Calculated properties

B2 Ba1 O6 Po1 (space group R-3)
functional: r2SCAN
energy above the convex hull: 20 meV per atom
atomisation energy per atom: 5.70 eV per atom
volumetric mass density: 5.38 g/cm3
formation energy E_f calculated with spin–orbit coupling (SOC): -2.263 eV per atom

potassium octahydridotriborate (space group P2_1/m)
functional: r2SCAN
energy above the convex hull: 55 meV per atom
atomisation energy per atom: 3.43 eV per atom
volumetric mass density: 1.12 g/cm3

Ba2 F8 Th1 (space group I4/mmm)
functional: r2SCAN
energy above the convex hull: 44 meV per atom
atomisation energy per atom: 5.84 eV per atom
volumetric mass density: 4.84 g/cm3
formation energy E_f calculated with spin–orbit coupling (SOC): -4.286 eV per atom

Cl6 Fr2 Po1 (space group Fm-3m)
functional: r2SCAN+rVV10
energy above the convex hull: 0.0 meV per atom
volumetric mass density: 4.87 g/cm3
formation energy E_f calculated with spin–orbit coupling (SOC): -1.612 eV per atom

Cd1 Cl4 K2 (space group Pbam)
functional: r2SCAN+rVV10
energy above the convex hull: 13 meV per atom
atomisation energy per atom: 3.15 eV per atom
volumetric mass density: 2.86 g/cm3

Cd1 La1 Rb1 S3 (space group Cmcm)
functional: r2SCAN+rVV10
energy above the convex hull: 32 meV per atom
atomisation energy per atom: 4.29 eV per atom
volumetric mass density: 4.15 g/cm3

C10H10BiBr5N2 (space group P-1)
functional: r2SCAN+rVV10
energy above the convex hull: 162 meV per atom
atomisation energy per atom: 4.52 eV per atom
volumetric mass density: 3.07 g/cm3
formation energy E_f calculated with spin–orbit coupling (SOC): -0.221 eV per atom

Cu2C4N2H4SI2 (space group P-1)
functional: r2SCAN+rVV10
energy above the convex hull: 192 meV per atom
atomisation energy per atom: 4.35 eV per atom
volumetric mass density: 3.67 g/cm3
formation energy E_f calculated with spin–orbit coupling (SOC): -0.074 eV per atom

C13H10O4S2 (space group P2_1/m)
functional: r2SCAN+rVV10
energy above the convex hull: 246 meV per atom
atomisation energy per atom: 5.08 eV per atom
volumetric mass density: 1.65 g/cm3

Ge1 Ir2 Sn1 Ta2 (space group Pm)
functional: r2SCAN
energy above the convex hull: 17 meV per atom
atomisation energy per atom: 6.86 eV per atom
volumetric mass density: 13.78 g/cm3
formation energy E_f calculated with spin–orbit coupling (SOC): -0.649 eV per atom

Tl2Nb3Cl9 (space group C2/m)
functional: r2SCAN+rVV10
energy above the convex hull: 0.0 meV per atom
atomisation energy per atom: 4.15 eV per atom
volumetric mass density: 4.78 g/cm3
formation energy E_f calculated with spin–orbit coupling (SOC): -1.497 eV per atom

CaYAgTe3 (space group P21/m)
functional: r2SCAN+rVV10
energy above the convex hull: 6 meV per atom
atomisation energy per atom: 4.23 eV per atom
volumetric mass density: 5.77 g/cm3
formation energy E_f calculated with spin–orbit coupling (SOC): -1.351 eV per atom

Cl8 In1 Na5 (space group Cmmm)
functional: r2SCAN+rVV10
energy above the convex hull: 3 meV per atom
atomisation energy per atom: 3.29 eV per atom
volumetric mass density: 2.50 g/cm3

Fe2 O13 Ru2 Sr8 (space group C2/m)
functional: r2SCAN+U
energy above the convex hull: 73 meV per atom
volumetric mass density: 5.51 g/cm3

zinc-blende beryllium selenide
functional: r2SCAN
energy above the convex hull: 0.0 meV per atom
atomisation energy per atom: 4.10 eV per atom
volumetric mass density: 4.25 g/cm3
observed: cohesive energy = 725 kJ/mol, or 3.76 eV per atom (heats of formation), density = 4.315 g/cm³ (sphalerite)

H2 K2 O5 Ru1 (space group P2_12_12_1)
functional: r2SCAN
energy above the convex hull: 0.0 meV per atom
atomisation energy per atom: 4.07 eV per atom
volumetric mass density: 3.10 g/cm3

orthorhombic lead dibromide
functional: r2SCAN+rVV10
energy above the convex hull: 0.0 meV per atom
atomisation energy per atom: 3.08 eV per atom
volumetric mass density: 6.73 g/cm3
formation energy E_f calculated with spin–orbit coupling (SOC): -0.957 eV per atom
observed: cohesive energy = 166.3 kcal/mol, density = 6.7 g/cm³, formation enthalpy = -66.2 kcal/mol (PbCl2 type, 298 K)

Na3 O7 Sc1 Si2 (space group Pnma)
functional: r2SCAN
energy above the convex hull: 0.0 meV per atom
atomisation energy per atom: 5.69 eV per atom
volumetric mass density: 2.88 g/cm3

H4 K2 Mg1 (space group I4/mmm)
functional: r2SCAN
energy above the convex hull: 0.0 meV per atom
atomisation energy per atom: 2.17 eV per atom
volumetric mass density: 1.63 g/cm3

Li4Cr3Sn2V3O16 (space group P1)
functional: r2SCAN+U
energy above the convex hull: 10 meV per atom
volumetric mass density: 4.81 g/cm3
formation energy E_f calculated with spin–orbit coupling (SOC): -2.342 eV per atom

Ca3 Cu2 Ni1 O16 P4 (space group P2_1)
functional: r2SCAN+U
energy above the convex hull: 0.0 meV per atom
volumetric mass density: 3.57 g/cm3

Ac1 Cl18 K1 Nb6 (space group R3)
functional: r2SCAN+rVV10
energy above the convex hull: 6 meV per atom
atomisation energy per atom: 4.52 eV per atom
volumetric mass density: 3.72 g/cm3
formation energy E_f calculated with spin–orbit coupling (SOC): -1.868 eV per atom

Co1 O5 Sr3 (space group I4/mcm)
functional: r2SCAN+U
energy above the convex hull: 19 meV per atom
volumetric mass density: 5.06 g/cm3

beryllium diphosphide (space group P2_1/c)
functional: r2SCAN
energy above the convex hull: 0.0 meV per atom
atomisation energy per atom: 3.92 eV per atom
volumetric mass density: 2.42 g/cm3
observed: BeP2 (phase not stated): density = 2.49 g/cm³